Computed values

formula & symmetry & case & theory & lattice thermal conductivity along the a axis within a single 100 nm grain [W m-1 K-1] & b-axis κ$_{ph}$ within one 100 nm crystallite [W m-1 K-1] & phonon thermal conductivity in the c direction inside one 100 nm grain [W m-1 K-1] \\
\hline
monoclinic technetium dioxide & - & at 600 K & r2SCAN & 8.9 & 10 & 9.2 \\
beta-sodium gallate & - & at 300 K & r2SCAN & 5.2 & 6.5 & 6.3 \\
CaPd(BO$_3$)$_2$ & R$\bar{3}$, #148 & at 600 K & r2SCAN & 6.3 & 6.3 & 2.7 \\
Ba$_3$SbBO$_3$ & P6$_3$/mmc, #194 & at 600 K & r2SCAN+rVV10 & 0.96 & 0.96 & 0.81 \\
CaMg$_2$Bi$_2$ & P$\bar{3}$m1, #164 & at 300 K & r2SCAN+rVV10 & 3.1 & 3.1 & 2.8 \\
BaSiAs$_2$ & I$\bar{4}$2d, #122 & at 300 K & r2SCAN+rVV10 & 1.6 & 1.6 & 0.85 \\
NaSr$_3$BiO$_6$ & R$\bar{3}$c, #167 & at 300 K & r2SCAN & 2.5 & 2.5 & 2.9 \\
ThWO$_4$(TeO$_3$) & P2$_1$/c, #14 & at 600 K & r2SCAN & 1.7 & 1.1 & 0.96 \\
ordered CuGa$_{0.5}$Al$_{0.5}$Te$_2$ & I$\bar{4}$, #82 & at 600 K & r2SCAN+rVV10 & 2.7 & 2.7 & 2.5 \\
Zn$_2$VO$_4$ & Imma, #74 & at 300 K & r2SCAN+U & 5.8 & 3.7 & 3.9 \\
In2GeTe & I-42d & at 600 K & r2SCAN+rVV10 & 1.5 & 1.5 & 1.3 \\
silver indium tungstate & P2/c, #13 & at 300 K & r2SCAN & 1.2 & 1.6 & 2.8 \\
LaY$_3$V$_4$O$_{16}$ & C222, #21 & at 600 K & r2SCAN & 3.4 & 2.4 & 2.4 \\
Sc$_3$BO$_6$ & Cmc2$_1$, #36 & at 600 K & r2SCAN & 2.9 & 2.3 & 3.9 \\
LaBiSe$_3$ & P2$_1$/m, #11 & at 600 K & r2SCAN+rVV10 & 0.47 & 0.86 & 0.65 \\
MnHf(AsO$_4$)$_2$ & I$\bar{4}$m2, #119 & at 600 K & r2SCAN+U & 2.8 & 2.8 & 3.4 \\
PrBO3 & Pnma & at 600 K & r2SCAN & 1.9 & 2.1 & 2.1 \\
magnesium metaborate & C2/c, #15 & at 300 K & r2SCAN & 10 & 14 & 20 \\
CuNb$_3$O$_8$ & P2$_1$/c, #14 & at 300 K & r2SCAN & 1.6 & 2.2 & 1.4 \\
LaBO3 & Pnma & at 300 K & r2SCAN & 2.9 & 3.3 & 3.2 \\
BaNiF$_5$ & P2$_1$2$_1$2$_1$, #19 & at 600 K & r2SCAN+U & 0.84 & 0.88 & 0.97 \\
nickel gallium sulfide & P$\bar{3}$m1, #164 & at 300 K & r2SCAN+rVV10 & 13 & 13 & 0.82 \\
Ag$_2$CdSiTe$_3$Se & Cm, #8 & at 300 K & r2SCAN+rVV10 & 0.49 & 0.49 & 0.40 \\
scheelite-type sodium pertechnetate & - & at 300 K & r2SCAN & 0.88 & 0.88 & 0.78 \\
ilmenite sodium antimonate & R$\bar{3}$, #148 & at 600 K & r2SCAN & 4.3 & 4.3 & 1.3 \\
FeSn(BO$_3$)$_2$ & P$\bar{1}$, #2 & at 600 K & r2SCAN+U & 5.8 & 5.5 & 3.9 \\